BaSrO4 in Cmmm
functional: r²SCAN
cell volume V: 184.4 Å³
number of formula units Z: 2

C24H20ClNO2Te2 in P-1
functional: HSE06+D3(BJ)
cell volume V (100 atoms): 1112 Å³

CsTlCaBrI3 in Imm2
functional: HISS
cell volume V (14 atoms): 639.9 Å³

Y2RuCo3 in R-3m
functional: GGA-PBEsol
cell volume V (hexagonal axes): 273.7 Å³
number of atoms in the cell: 18

Zr2GaC in R3m
functional: GGA-PBEsol
cell volume V (hexagonal axes, 12 atoms): 199.3 Å³
volume per atom: 16.61 Å³

LaV2PbO6 in Cmmm
functional: PBE+U
cell volume V (20 atoms): 247.8 Å³

TiVSnS6 in R3
functional: r²SCAN+rVV10
cell volume V (hexagonal axes, Z = 3): 547.1 Å³

AlCrSe3 in P21/m
functional: r²SCAN+rVV10
cell volume V (Z = 2): 234.7 Å³